Simulation summary

chalcopyrite AgInSe2 (temperature: 900, bands: hse06, carriers: electrons, doping: 19) was studied in AMSET without the carriers' screening of phonons (r2SCAN's bands fitted to HSE06's, with spin-orbit coupling), where its 1/τ_POP (electrons, pure crystal, 900 K) equals 74.2 per ps and its Seebeck coefficient calculated with AMSET at 900 K and an electron concentration of 10¹⁹ cm⁻³ equals -174 uV/K.